DFT results

r²SCAN+rVV10 predicts that amorphous tantalum hafnium oxide (Ta0.89Hf0.11O2.445) (remark: a learned potential made the glass) has a mean Born effective charge of hafnium of 5.26 e, a mean Born effective charge of oxygen of -2.47 e and a mean Born effective charge of tantalum of 6.14 e.

r²SCAN+rVV10 gives amorphous Hf42Nb35La18Si5 oxide (remark: a learned potential made the glass) a mean Born effective charge of hafnium of 5.11 e, a mean Born effective charge of lanthanum of 4.42 e, a mean Born effective charge of niobium of 5.54 e, a mean Born effective charge of oxygen of -2.43 e and a mean Born effective charge of silicon of 3.60 e.

r²SCAN+rVV10 predicts that amorphous yttrium hafnium zirconium silicon oxide (Y0.55Hf0.2Zr0.2Si0.05O1.725) (remark: a learned potential made the glass) has a mean Born effective charge of hafnium of 4.78 e, a mean Born effective charge of oxygen of -2.43 e, a mean Born effective charge of silicon of 3.29 e, a mean Born effective charge of yttrium of 3.82 e and a mean Born effective charge of zirconium of 4.92 e.

r²SCAN+rVV10 predicts that amorphous As-Se-S (35 at.% Se and 20 at.% S, balance As) (remark: a learned potential made the glass) has a mean Born effective charge of arsenic of 1.52 e, a mean Born effective charge of sulfur of -1.42 e and a mean Born effective charge of selenium of -1.12 e.

r²SCAN+rVV10 gives amorphous B0.263C0.5N0.237:H (24 at.% H, mass density 3.118 g cm⁻³) (remark: a learned potential made the glass; the glass is under strong stress) a mean Born effective charge of boron of 1.57 e, a mean Born effective charge of carbon of -0.13 e, a mean Born effective charge of hydrogen of 0.20 e and a mean Born effective charge of nitrogen of -1.85 e.

r²SCAN+rVV10 predicts that amorphous indium zinc zirconium hafnium oxide (In0.32Zn0.3Zr0.23Hf0.15O1.54) (remark: a learned potential made the glass) has a mean Born effective charge of hafnium of 5.00 e, a mean Born effective charge of indium of 3.35 e, a mean Born effective charge of oxygen of -2.36 e, a mean Born effective charge of zinc of 2.20 e and a mean Born effective charge of zirconium of 5.01 e.